DFT results

With PBEsol, we obtain for Li2TiWO6 (P4/m) a unit-cell volume (10 atoms) of 105.1 Å³.

Calculations on PdSiSe$_3$ (C2/m) with r2SCAN+rVV10 yield a unit-cell volume of 478.8 Å³ and a number of atoms in the cell of 20.

Calculations on 2H-YCuO$_2$ (P6$_3$/mmc) with PBEsol+U yield a unit-cell volume of 119.6 Å³, a number of formula units Z of 2 and a volume per atom of 14.95 Å³.

Calculations on TaNbSbO7F (Amm2) with SCAN+rVV10 yield a unit-cell volume (Z = 2) of 261.7 Å³.

With r2SCAN+rVV10, we obtain for Y$_2$BiAs (R$\bar{3}$m) a unit-cell volume (hexagonal axes) of 331.0 Å³ and a number of formula units Z of 3.

With r2SCAN, we obtain for Nb5Ge3C (P63/mcm) a unit-cell volume of 275.8 Å³ and a number of atoms in the cell of 18.

With SCAN, we obtain for CaZnP (C2/m) a unit-cell volume of 251.0 Å³ and a number of atoms in the cell of 12.

With r2SCAN+D3(BJ), we obtain for Nb$_4$ZrS$_9$Te (P3m1) a unit-cell volume (Z = 1) of 310.4 Å³.

Calculations on CdRhNiIn (F$\bar{4}$3m) with PBEsol yield a unit-cell volume (Z = 4) of 246.8 Å³.

Calculations on BaMg$_2$Sb$_2$ (P$\bar{3}$m1) with r2SCAN yield a unit-cell volume (5 atoms) of 162.8 Å³ and a volume per atom of 32.55 Å³.

With PET-OMat-S (machine-learned potential), we obtain for TiIr (Pnma) a unit-cell volume (8 atoms) of 123.2 Å³ and a volume per atom of 15.41 Å³.

With MACE-MPA-0 (machine-learned potential), we obtain for IrCu$_2$Al$_3$ (P$\bar{3}$m1) a unit-cell volume of 80.10 Å³ and a number of atoms in the cell of 6.

With r2SCAN, we obtain for HfPtP$_2$Cl$_2$ (P2/m) a unit-cell volume (6 atoms) of 124.5 Å³.

Calculations on In2Ga3P5 (R3m) with GFN1-xTB (tight binding) yield a unit-cell volume (hexagonal axes, 30 atoms) of 711.2 Å³ and a volume per atom of 23.71 Å³.

With r2SCAN, we obtain for Ba3Rh2O9 (R-3c) a unit-cell volume (hexagonal axes) of 1203 Å³ and a number of formula units Z of 6.

Calculations on Sc4O3 (Pm-3m) with r2SCAN yield a unit-cell volume (7 atoms) of 88.97 Å³.